DFT results

Sr2Pd2Tl (space group Immm) by r²SCAN => total spin moment 0.4 μB/formula unit
LuBiSe3 (space group C2/m) by r²SCAN+rVV10 => total spin moment 0.00 μB/formula unit
Au5ZnSi (space group P4/mmm) by r²SCAN => total spin moment 0.00 μB/formula unit
NiCN2 (nickel carbodiimide) (space group Cmcm) by LDA => total spin moment 0.00 μB/formula unit
Li6TiSi (space group P4/mbm) by r²SCAN => total spin moment 0.00 μB/formula unit
Fe4CoPd6Pt7 (space group Amm2) by r²SCAN => total spin moment 20.68 μB/formula unit
Ti4Ni3Ga (space group R-3m) by r²SCAN (remark: the magnetic order is undecided) => total spin moment 0.00 μB/formula unit
Sr3Cu3(PO4)4 (space group C2/c) by r²SCAN+U => total spin moment 0.00 μB/formula unit